Computed values

Crystal; Symmetry; Functional; Result
Mg6RhAg5; Immm; r²SCAN; "shear modulus 30.4 GPa; Young's modulus 80.6 GPa; Poisson ratio 0.33; density 6.26 g/cm³; hydrostatic bulk modulus 76.9 GPa; universal anisotropy index 3.1"
CePdSb2; P4/nmm; r²SCAN; "shear modulus 31.5 GPa; Young's modulus 80.7 GPa; Poisson ratio 0.28; density 8.16 g/cm³; hydrostatic bulk modulus 60.9 GPa; universal anisotropy index 0.02"
Ba2AgZnN; P21/m; r2SCAN+rVV10; "shear modulus 10.3 GPa; Young's modulus 27.7 GPa; Poisson ratio 0.35; density 5.69 g/cm³; hydrostatic bulk modulus 29.6 GPa"
Sr2SnO2Se2; C2/m; r²SCAN; "shear modulus 28.6 GPa; Young's modulus 73.4 GPa; Poisson ratio 0.29; density 5.33 g/cm³; hydrostatic bulk modulus 56.3 GPa; universal anisotropy index 0.80"
Ti2TaAl; Cmcm; r²SCAN; "shear modulus 68.1 GPa; Young's modulus 176 GPa; Poisson ratio 0.29; density 7.55 g/cm³; hydrostatic bulk modulus 142 GPa; universal anisotropy index 0.23"
molybdenum sesquioxide (Mo2O3); P-31c; r2SCAN+U; "shear modulus 67 GPa; Young's modulus 179 GPa"
BaRh2Sn; R-3m; r²SCAN; "shear modulus 28.1 GPa; Young's modulus 73.7 GPa; Poisson ratio 0.31; density 7.57 g/cm³; hydrostatic bulk modulus 60.5 GPa; universal anisotropy index 2.1"
Mg2Sn2As3P; C2; r2SCAN+rVV10; "shear modulus 25.6 GPa; Young's modulus 66.9 GPa; Poisson ratio 0.31; density 4.21 g/cm³; hydrostatic bulk modulus 57.2 GPa; universal anisotropy index 0.80"
Sr13Al6Si8O; C2/m; r²SCAN; "shear modulus 31.9 GPa; Young's modulus 77.1 GPa; Poisson ratio 0.21; density 3.24 g/cm³; hydrostatic bulk modulus 44.1 GPa; universal anisotropy index 0.09"
Ca3Pd2; R-3; r²SCAN; "shear modulus 19.4 GPa; Young's modulus 50.3 GPa; Poisson ratio 0.30; density 4.27 g/cm³; hydrostatic bulk modulus 41.2 GPa; universal anisotropy index 0.16"
La2Zn4InAl3; P-4m2; r²SCAN; "shear modulus 46.6 GPa; Young's modulus 116 GPa; Poisson ratio 0.24; density 5.93 g/cm³; hydrostatic bulk modulus 74.8 GPa; universal anisotropy index 0.45"
V2Al; Fmmm; r²SCAN; "shear modulus 74 GPa; Young's modulus 183 GPa"
magnesium gallium selenide (MgGa2Se4); P-42m; r2SCAN+rVV10; "shear modulus 22.1 GPa; Young's modulus 57.1 GPa; Poisson ratio 0.29; density 4.56 g/cm³; hydrostatic bulk modulus 44.4 GPa; universal anisotropy index 1.5"
Zr4Ag; I4/mmm; r²SCAN; "shear modulus 40.5 GPa; Young's modulus 107 GPa; Poisson ratio 0.32; density 7.15 g/cm³; hydrostatic bulk modulus 98.2 GPa; universal anisotropy index 1.0"
Fe2Co3Al; P-3m1; r²SCAN; "shear modulus 123 GPa; Young's modulus 307 GPa"
Ag2PtF8; C2/m; r²SCAN; "shear modulus 13.2 GPa; Young's modulus 36.0 GPa; Poisson ratio 0.37; density 6.19 g/cm³; hydrostatic bulk modulus 38.8 GPa; universal anisotropy index 5.0"